Computed values

Formula & Space group & System & Theory & Remark & Result \\
\hline
Rh$_{2}$BaGe$_{2}$ & I4/mmm & - & r²SCAN & - & K$_{0}$ 71 GPa \\
stannite Cu2ZnGeS4 & - & Tb on Cu's site, in the growth that favours it most & r2SCAN with HSE06 band edges & further charges may be stable & defect formation energy at mid-gap 3.20 eV \\